DFT results

| formula | symmetry | theory | result |
|---|---|---|---|
| AgRh2Sc3 | P4/mmm | DFT (r2SCAN) | imaginary part of the interband dielectric function at 0.5 eV 65; imaginary part of the interband dielectric function at 0.75 eV 33; imaginary part of the interband dielectric function at 1 eV 28; imaginary part of the interband dielectric function at 1.25 eV 20; imaginary part of the interband dielectric function at 1.5 eV 13; imaginary part of the interband dielectric function at 2 eV 8.2 |
| AgLa5Te4 | Immm | r²SCAN+rVV10 | imaginary part of the interband dielectric function at 3 eV 4.1; imaginary part of the interband dielectric function at 5 eV 9.0 |
| Ag3Ca2Y | P4/mmm | DFT (r2SCAN) | imaginary part of the interband dielectric function at 3 eV 4.4; imaginary part of the interband dielectric function at 5 eV 3.3 |
| La4Ga3 | R-3 | DFT (r2SCAN) | imaginary part of the interband dielectric function at 3 eV 10; imaginary part of the interband dielectric function at 5 eV 6.6 |